Simulation summary

crystal & space group & case & theory & Λ_median of heat-carrying phonons [nm] & thermal-conductivity-weighted median phonon group velocity [km s⁻¹] & median relaxation time of heat-carrying phonons [ps] \\
\hline
SrCaZnP2 & Cmc21 & at 600 K & r2SCAN meta-GGA & 17 & 2.8 & 5.3 \\